Computed values

We ran r²SCAN on a (10-11) slab of Nb5W3 [#166] and found that its surface formation energy is 3.04 J/m².
When a (210) slab of NiSbY [#216] (without spin polarization) is calculated with r2SCAN+rVV10, the surface formation energy is 1.63 J/m².
We ran r²SCAN on a (101) slab of Mo3Si4 [#139] (Si-terminated, with Mo, Si, Mo, Si and Mo beneath) and found that its surface formation energy is 2.64 J/m².
When a (012) slab of Al2Be13P28Si13 [#1] is calculated with r²SCAN (remark: may be polar), the surface formation energy is 1.37 J/m².
We ran r²SCAN on the (110) surface of Mo5Ge3 [I4/mcm] and found that its surface formation energy is 1.72 J/m².
When a (10-14) slab of NaSe2V [#166] (Se-terminated, with NaV beneath) is calculated with r²SCAN, the surface formation energy is 0.37 J/m².
When the (10-12) surface of SrCa7Mg4O12 [P3m1] is calculated with r²SCAN, the surface formation energy is 1.21 J/m².
When a (100) slab of GaIrSc [#62] (6.3 Å thick layer) is calculated with PET-MAD-S 1.6 (machine-learned potential), the surface formation energy is 1.67 J/m².
We ran r²SCAN on a (110) slab of BaF6Ge2 [#15] (F-terminated, with Ba beneath) and found that its surface formation energy is 0.28 J/m².
We ran r²SCAN on the (100) surface of EuGa4 [I4/mmm] and found that its surface formation energy is 0.78 J/m².
When a (104) slab of BBeMo2 [#38] is calculated with r²SCAN, the surface formation energy is 3.48 J/m².
We ran r²SCAN on a (110) slab of spinel CdLu2S4 (terminated by half a layer of Lu, with S beneath) and found that its surface formation energy is 1.04 J/m².
We ran LDA on a (001) slab of PPdSc [#62] (7.4 Å thick layer) (remark: doubtful: it includes the strain energy of another functional's geometry) and found that its surface formation energy is 2.21 J/m².
When the (100) surface of Ti4Co [I4/m] (3.5 Å film) is calculated with BLYP (remark: doubtful: it includes the strain energy of another functional's geometry), the surface formation energy is 1.50 J/m².
We ran r2SCAN+rVV10 on a (11-2) slab of La6P2SSe3 [#12] (La6P2SSe3-terminated, with La6P2SSe3 beneath) and found that its surface formation energy is 0.80 J/m².
We ran r²SCAN on a (111) slab of Cu2O4Zn [#227] (terminated by half a layer of Cu, with O beneath) and found that its surface formation energy is 1.87 J/m².
When the (102) surface of In2SnTe [I-42d] is calculated with r2SCAN+rVV10, the surface formation energy is 0.52 J/m².
We ran r²SCAN on the (10-10) surface of Bi2Si3O9 [P63/m] (ending in 2 O over Bi2O2, Si, O, Si, O and 2 O) and found that its surface formation energy is 0.94 J/m².
We ran r²SCAN on a (100) slab of CoV5 [#65] and found that its surface formation energy is 2.63 J/m².
When the (112) surface of NaSrB2S4 [I4/mcm] is calculated with r²SCAN, the surface formation energy is 0.03 J/m².
When a (331) slab of AuGeSc [#216] is calculated with r²SCAN (remark: may be polar), the surface formation energy is 1.48 J/m².
We ran r2SCAN+rVV10 on a (100) slab of Bi5In2O12 [#12] and found that its surface formation energy is 0.65 J/m².
We ran PBEsol on the (110) surface of TaW2Mo8 [C2/m] (12.4 Å film) and found that its surface formation energy is 3.52 J/m².
When a (010) slab of Ag2FeLa5 [#55] (18.3 Å thick layer) is calculated with r²SCAN (remark: doubtful: it includes the strain energy of another functional's geometry), the surface formation energy is 0.72 J/m².
When a (101) slab of Lu2OsReRu8Sn5Ta3 [#119] is calculated with r²SCAN, the surface formation energy is 2.23 J/m².
We ran r2SCAN+rVV10 on a (061) slab of Ba2BiSn2 [#65] (remark: perhaps lowered by a distortion) and found that its surface formation energy is 0.50 J/m².
We ran r²SCAN on a (001) slab of SbScTi2 [#63] (8.0 Å thick layer) and found that its surface formation energy is 1.72 J/m².
When the (100) surface of TaWO4 [Pmn21] (8.3 Å film) is calculated with PBEsol (remark: doubtful: this method may have relaxed the cell to another structure than the given one), the surface formation energy is 1.55 J/m².
When a (001) slab of Al3Ga2N5 [#12] (9.2 Å thick layer) is calculated with r²SCAN, the surface formation energy is 2.10 J/m².
When a (11-20) slab of C3Nb2TaTi [#160] (6.2 Å thick layer) is calculated with HSE06 (remark: doubtful: it includes the strain energy of another functional's geometry), the surface formation energy is 3.52 J/m².
We ran r²SCAN on a (20-23) slab of GeNNa [#186] (remark: may be polar) and found that its surface formation energy is 1.02 J/m².
We ran r²SCAN on a (001) slab of Si2Ta [#139] (Si-terminated, with Ta beneath) and found that its surface formation energy is 1.94 J/m².